First-principles data

[DFT (PBEsol)] ordered Ca0.5Sr0.5ZrO3 [P4/mmm]: cell volume (10 atoms) = 139.6 Å³
[r2SCAN meta-GGA] Dy3Ni4Si4 [Immm]: cell volume = 346.9 Å³, number of formula units Z = 2
[r2SCAN+rVV10] KF [Pm-3m]: cell volume = 31.36 Å³, number of atoms in the cell = 2
[DFT-LDA] In4BiSb3 [I4mm] (remark: doubtful: it relaxed to a cell whose proportions differ from the given one's by over 8%): cell volume (16 atoms) = 444.6 Å³
[PET-OMat-S (machine-learned potential)] HfSe2 [P42/nmc]: cell volume = 145.1 Å³, number of formula units Z = 2
[DFT (PBEsol)] Na2SbInTe4 [P2/m]: cell volume = 241.6 Å³, number of formula units Z = 1
[r2SCAN meta-GGA] V2O5 [Cc]: cell volume = 377.4 Å³, number of formula units Z = 4, volume per atom = 13.48 Å³
[HSE06+D3] Y2Te2Se [P-3m1]: cell volume = 152.0 Å³, number of formula units Z = 1, volume per atom = 30.40 Å³
[optB88-vdW] ordered Sb2Se0.5Te2.5 [R-3m]: cell volume (hexagonal axes) = 1011 Å³, number of atoms in the cell = 30
[DFT (PBEsol)] ordered Al0.625Ga0.375P0.5As0.5 [P1]: cell volume = 276.5 Å³, number of atoms in the cell = 16
[SevenNet-l3i5 (machine-learned potential)] Cu3Bi2PS6 [P-3m1]: cell volume (12 atoms) = 219.9 Å³
[r2SCAN+rVV10] Ag4PbMg2SnS8 [P-4]: cell volume (Z = 1) = 382.6 Å³
[DFT (PBEsol)] Mg4Pt3AuAlGa [P1]: cell volume (10 atoms) = 175.7 Å³
[r2SCAN+rVV10] W3TeSe5 [Cm]: cell volume (18 atoms) = 390.1 Å³
[r2SCAN meta-GGA] AgAlO2 [P63/mmc]: cell volume = 88.05 Å³, number of atoms in the cell = 8
[r2SCAN meta-GGA] SrHfO3 [Cmcm]: cell volume = 543.7 Å³, number of formula units Z = 8, volume per atom = 13.59 Å³
[DFT (PBEsol)] MgAl2GeN4 [I-42m]: cell volume = 177.4 Å³, number of atoms in the cell = 16, volume per atom = 11.09 Å³
[DFT (PBEsol)] LaZnAs [P3m1]: cell volume (3 atoms) = 66.09 Å³, volume per atom = 22.03 Å³
[r2SCAN+rVV10] kalicinite (KHCO3): cell volume (24 atoms) = 291.4 Å³
[r2SCAN meta-GGA] Al4In3GaN8 [Cm]: cell volume = 397.0 Å³, number of formula units Z = 2
[r2SCAN+D3(BJ)] WMoS2Te2 [P-3m1]: cell volume = 256.2 Å³, number of formula units Z = 2
[r2SCAN meta-GGA] Ta2CuB2 [Immm]: cell volume = 112.5 Å³, number of formula units Z = 2
[DFT (PBEsol)] Mn2Co4GeSb [P4/mmm]: cell volume = 97.31 Å³, number of formula units Z = 1
[r2SCAN meta-GGA] VSn4 [I-42m] (remark: doubtful): cell volume = 256.4 Å³, number of atoms in the cell = 10